Computed values

DFT-HSE06 predicts that SnSm2S5 (space group Pbam, no. 55) (remark: 4f levels left out) has a theoretical bandgap energy of 0.75 eV.
PBEsol+DMFT gives the (100) facet of Ga3RhCa (space group I4mm, no. 107) (6.3 Å thick) a theoretical bandgap energy of 0.00 eV.
DFT-r2SCAN predicts that Ir3MgB (space group R-3m, no. 166) has a theoretical bandgap energy of 0.00 eV.
DFT-r2SCAN predicts that the (11-20) facet of Cu2Ag5 (space group R-3m, no. 166) (4.2 Å thick) has a theoretical bandgap energy of 0.00 eV.
DFT-r2SCAN predicts that Ga3AlGeO8 (space group Cm, no. 8) has a theoretical bandgap energy of 3.42 eV.
DFT-HSE06 predicts that AuK4BrCl2 (space group P2/m, no. 10) has a theoretical bandgap energy of 3.73 eV.
DFT-r2SCAN predicts that GeSiO4 (space group P-421m) (+1.6% biaxial strain in the (001) plane) has a theoretical bandgap energy of 3.71 eV.
evGW0@r2SCAN predicts that thortveitite-type indium pyrosilicate (at p = 10 GPa) has a theoretical bandgap energy of 6.00 eV.